## orthorhombic YFeO₃(100)/cubic Cu₃TaS₄(110) heterojunction
r2SCAN+rVV10 with HSE06 band edges results
valence offset (film less substrate): -1.54 eV
conduction offset (film less substrate): -0.752 eV

## cubic Si(111)/monoclinic ZnSiO₃(100) heterojunction
r2SCAN+rVV10 with HSE06 band edges results
valence offset (film less substrate): 2.98 eV
conduction offset (film less substrate): -1.46 eV

## tetragonal CaO₂(001)/rhombohedral NiBr₂(0001) heterojunction
r2SCAN+rVV10 with HSE06 band edges results
valence offset (film less substrate): 0.80 eV
conduction offset (film less substrate): 2.63 eV

## cubic AlAs(100)/SiO₂(110) [I4̄2d] heterojunction
r2SCAN+rVV10 with HSE06 band edges results
valence offset (film less substrate): 3.73 eV
conduction offset (film less substrate): -2.11 eV

## cubic SiC₂N₄(100)/tetragonal Ca₄As₂O(001) heterojunction
r2SCAN+rVV10 with HSE06 band edges results
valence offset (film less substrate): -2.84 eV
conduction offset (film less substrate): 0.868 eV

## orthorhombic Ag₂SeO₄(011)/cubic GaSb(110) heterojunction
r2SCAN+rVV10 with HSE06 band edges results
valence offset (film less substrate): -2.12 eV
conduction offset (film less substrate): -0.698 eV

## tetragonal BiOCl(001)/monoclinic ZrSe₃(001) heterojunction
r2SCAN+rVV10 with HSE06 band edges results
valence offset (film less substrate): -2.40 eV
conduction offset (film less substrate): 0.0213 eV

## vacancy-ordered double perovskite Cs₂ZrCl₆(100)/orthorhombic antiperovskite Ba₃GeO(010) heterojunction
r2SCAN+rVV10 with HSE06 band edges results
valence offset (film less substrate): -4.57 eV
conduction offset (film less substrate): -0.227 eV